Simulation summary

At the r2SCAN + SOC level, positive charge carriers (holes) in V2ZrCaO8 (I-4m2, tetragonal) shows a Seebeck coefficient at 300 K (doping 1e+18 per cm³) of 724 μV/K, a Seebeck coefficient at 300 K (doping 1e+19 per cm³) of 526 μV/K, a Seebeck coefficient at 300 K (doping 1e+20 per cm³) of 328 μV/K and a Seebeck coefficient at 300 K (doping 1e+21 per cm³) of 142 μV/K.
According to r2SCAN + SOC, electrons in Na4SnO3 (Cc) has a Seebeck coefficient at 300 K (doping 1e+18 per cm³) of -583 μV/K, a Seebeck coefficient at 300 K (doping 1e+19 per cm³) of -385 μV/K, a Seebeck coefficient at 300 K (doping 1e+20 per cm³) of -188 μV/K and a Seebeck coefficient at 300 K (doping 1e+21 per cm³) of -40 μV/K.